{"compound": "3R β-CuSCN", "system": "hole carriers", "method": "r2SCAN + SOC", "thermopower at 600 K for a doping level of 1e+18 cm⁻³ [μV/K]": 648, "thermopower at 600 K for a doping level of 1e+19 cm⁻³ [μV/K]": 450, "thermopower at 600 K for a doping level of 1e+20 cm⁻³ [μV/K]": 257, "thermopower at 600 K for a doping level of 1e+21 cm⁻³ [μV/K]": 95}
{"compound": "rhombohedral RbBiF₆", "space_group": "R3̄, #148", "system": "electron transport", "method": "HSE06 + SOC", "thermopower at 600 K for a doping level of 1e+18 cm⁻³ [μV/K]": -602, "thermopower at 600 K for a doping level of 1e+19 cm⁻³ [μV/K]": -404, "thermopower at 600 K for a doping level of 1e+20 cm⁻³ [μV/K]": -214, "thermopower at 600 K for a doping level of 1e+21 cm⁻³ [μV/K]": -68}
{"compound": "trigonal SbS", "space_group": "P3̄m1, #164", "system": "hole carriers", "method": "HSE06 + SOC", "thermopower at 600 K for a doping level of 1e+18 cm⁻³ [μV/K]": -32, "thermopower at 600 K for a doping level of 1e+19 cm⁻³ [μV/K]": -23, "thermopower at 600 K for a doping level of 1e+20 cm⁻³ [μV/K]": 62, "thermopower at 600 K for a doping level of 1e+21 cm⁻³ [μV/K]": 25}
{"compound": "triclinic ZnAl₂SeS₃", "space_group": "P1, #1", "system": "electron transport", "method": "r2SCAN + SOC", "thermopower at 600 K for a doping level of 1e+18 cm⁻³ [μV/K]": -521, "thermopower at 600 K for a doping level of 1e+19 cm⁻³ [μV/K]": -328, "thermopower at 600 K for a doping level of 1e+20 cm⁻³ [μV/K]": -173, "thermopower at 600 K for a doping level of 1e+21 cm⁻³ [μV/K]": -70}
{"compound": "cubic MgS", "space_group": "F4̄3m, #216", "system": "hole carriers", "method": "HSE06 + SOC", "thermopower at 600 K for a doping level of 1e+18 cm⁻³ [μV/K]": 792, "thermopower at 600 K for a doping level of 1e+19 cm⁻³ [μV/K]": 594, "thermopower at 600 K for a doping level of 1e+20 cm⁻³ [μV/K]": 397, "thermopower at 600 K for a doping level of 1e+21 cm⁻³ [μV/K]": 210}
{"compound": "xenotime TbPO₄", "system": "hole carriers", "method": "r2SCAN + SOC", "thermopower at 600 K for a doping level of 1e+18 cm⁻³ [μV/K]": 817, "thermopower at 600 K for a doping level of 1e+19 cm⁻³ [μV/K]": 619, "thermopower at 600 K for a doping level of 1e+20 cm⁻³ [μV/K]": 423, "thermopower at 600 K for a doping level of 1e+21 cm⁻³ [μV/K]": 240}
{"compound": "tetragonal Zn₄OF₆", "space_group": "P4₂/nmc, #137", "system": "electron transport", "method": "r2SCAN + SOC", "thermopower at 600 K for a doping level of 1e+18 cm⁻³ [μV/K]": -466, "thermopower at 600 K for a doping level of 1e+19 cm⁻³ [μV/K]": -272, "thermopower at 600 K for a doping level of 1e+20 cm⁻³ [μV/K]": -105}
{"compound": "monoclinic Ba₃CaSb₂O₉", "space_group": "C2/c, #15", "system": "hole carriers", "method": "HSE06 + SOC", "remark": "The holes are so heavy that they may hop rather than move in bands, which the calculation assumes", "thermopower at 600 K for a doping level of 1e+18 cm⁻³ [μV/K]": 822, "thermopower at 600 K for a doping level of 1e+19 cm⁻³ [μV/K]": 623, "thermopower at 600 K for a doping level of 1e+20 cm⁻³ [μV/K]": 425, "thermopower at 600 K for a doping level of 1e+21 cm⁻³ [μV/K]": 229}
{"compound": "Hg4BeSe5", "space_group": "I-4", "system": "electrons", "method": "HSE06 + SOC", "thermopower at 600 K for a doping level of 1e+18 cm⁻³ [μV/K]": -232, "thermopower at 600 K for a doping level of 1e+19 cm⁻³ [μV/K]": -92}
{"compound": "ZnC8O4F4·4H2O", "space_group": "P-1", "system": "holes", "method": "HSE06 + SOC", "remark": "The holes are so heavy that they may hop rather than move in bands, which the calculation assumes", "thermopower at 600 K for a doping level of 1e+18 cm⁻³ [μV/K]": 766, "thermopower at 600 K for a doping level of 1e+19 cm⁻³ [μV/K]": 568, "thermopower at 600 K for a doping level of 1e+20 cm⁻³ [μV/K]": 368, "thermopower at 600 K for a doping level of 1e+21 cm⁻³ [μV/K]": 160}
{"compound": "monoclinic Ti₂TeSe₆", "space_group": "C2/m, #12", "system": "electron transport", "method": "r2SCAN + SOC", "remark": "The undoped crystal's own electrons and holes change the coefficient by 10 μV/K or more up to 10¹⁹ per cm³ at 300 K, up to 10²⁰ at 600 K and up to 10²¹ at 900 K, and the second set's often at heavier doping and lower temperature too. Those values, of which some even have their sign reversed, hang on the gap, and on giving electrons and holes the same relaxation time. r2SCAN usually makes a gap too narrow. HSE06 gives these bands a gap of 0.38 eV", "thermopower at 600 K for a doping level of 1e+18 cm⁻³ [μV/K]": 6, "thermopower at 600 K for a doping level of 1e+19 cm⁻³ [μV/K]": -13, "thermopower at 600 K for a doping level of 1e+20 cm⁻³ [μV/K]": -152, "thermopower at 600 K for a doping level of 1e+21 cm⁻³ [μV/K]": -139}
{"compound": "PtIn6Ge2O9", "space_group": "Fm-3m", "system": "electrons", "method": "r2SCAN + SOC", "thermopower at 600 K for a doping level of 1e+18 cm⁻³ [μV/K]": -518, "thermopower at 600 K for a doping level of 1e+19 cm⁻³ [μV/K]": -328, "thermopower at 600 K for a doping level of 1e+20 cm⁻³ [μV/K]": -164, "thermopower at 600 K for a doping level of 1e+21 cm⁻³ [μV/K]": -51}
{"compound": "rhombohedral MgAl₁₀O₁₆", "space_group": "R3m, #160", "system": "electron transport", "method": "r2SCAN + SOC", "thermopower at 600 K for a doping level of 1e+18 cm⁻³ [μV/K]": -468, "thermopower at 600 K for a doping level of 1e+19 cm⁻³ [μV/K]": -273, "thermopower at 600 K for a doping level of 1e+20 cm⁻³ [μV/K]": -106}
{"compound": "rhombohedral KNdTe₂", "space_group": "R3̄m, #166", "system": "electron transport", "method": "r2SCAN + SOC", "thermopower at 600 K for a doping level of 1e+18 cm⁻³ [μV/K]": -620, "thermopower at 600 K for a doping level of 1e+19 cm⁻³ [μV/K]": -422, "thermopower at 600 K for a doping level of 1e+20 cm⁻³ [μV/K]": -231, "thermopower at 600 K for a doping level of 1e+21 cm⁻³ [μV/K]": -83}
{"compound": "LiGe2N3", "space_group": "Cmc21", "system": "holes", "method": "HSE06 + SOC", "thermopower at 600 K for a doping level of 1e+18 cm⁻³ [μV/K]": 805, "thermopower at 600 K for a doping level of 1e+19 cm⁻³ [μV/K]": 607, "thermopower at 600 K for a doping level of 1e+20 cm⁻³ [μV/K]": 411, "thermopower at 600 K for a doping level of 1e+21 cm⁻³ [μV/K]": 230}
{"compound": "spinel TiS₂", "system": "electron transport", "method": "HSE06 + SOC", "thermopower at 600 K for a doping level of 1e+19 cm⁻³ [μV/K]": -229, "thermopower at 600 K for a doping level of 1e+20 cm⁻³ [μV/K]": -129, "thermopower at 600 K for a doping level of 1e+21 cm⁻³ [μV/K]": -53}